Simulation summary

RuNiGe4 (R-3m); WC; unit cell volume (hexagonal axes): 293.2 Å³; number of atoms in the cell: 18